Q: What does DSH give for IF₃ (space group Cmc2₁, #36) (pressure: 1 GPa)?
A: The calculated band gap Eg is 4.6 eV.

Q: What does r2SCAN+D4 give for Na₃WO₄Cl (space group P4/nmm, #129)?
A: The calculated band gap Eg is 5.3 eV.

Task: estimate the DFT-HSE06 result for (O₂)BiF₆ (space group P-1, #2).
Answer: calculated band gap Eg 3.0 eV

Q: What does DFT-HSE06 give for NaLaSeS (space group R3m, #160)?
A: The calculated band gap Eg is 3.1 eV.

Q: What does DFT-HSE06 give for orthorhombic BiSbSe3 (space group Pnma)?
A: The calculated band gap Eg is 1.3 eV.

Task: estimate the DFT-HSE06 result for CsLiMgTe₂ (space group C2/m, #12).
Answer: calculated band gap Eg 3.1 eV

Task: estimate the BEEF-vdW result for CsMnFeO₆ (space group P-31m, #162) (remark: not the ground state).
Answer: calculated band gap Eg 0.0 eV

Q: What does r2SCANh give for Sc₄Sb₄SeS₁₁ (space group P1, #1)?
A: The calculated band gap Eg is 2.1 eV.